compound & space group & method & result \\
\hline
ScTaO$_{4}$ (scandium orthotantalate) & No. 115 & rev-vdW-DF2 & unit cell volume (6 atoms) 63.64 Å³ \\
SiGe & P3m1 & Tersoff (force field) & unit cell volume 170.2 Å³; number of atoms in the cell 8; volume per atom 21.28 Å³ \\
RaIrO$_{3}$ & No. 62 & DFT-r2SCAN & unit cell volume (20 atoms) 309.8 Å³ \\
α-ThSi2-type lanthanum disilicide & - & DFT-r2SCAN & unit cell volume (Z = 4) 263.0 Å³; volume per atom 21.92 Å³ \\